Simulation summary

diffusion Monte Carlo on cohesion (with LDA's fixed nodes) run on AlP3O6N2 [C2] finished: DMC cohesive energy = 5.43 eV atom⁻¹